Computed values

HSE06 with spin–orbit coupling run on Br₂ORb₄ (space group I4/mmm), hole transport finished: Seebeck coefficient S at T = 300 K and doping concentration 1e+18 cm⁻³ = 694 μV/K, Seebeck coefficient S at T = 300 K and doping concentration 1e+19 cm⁻³ = 496 μV/K, Seebeck coefficient S at T = 300 K and doping concentration 1e+20 cm⁻³ = 298 μV/K, Seebeck coefficient S at T = 300 K and doping concentration 1e+21 cm⁻³ = 113 μV/K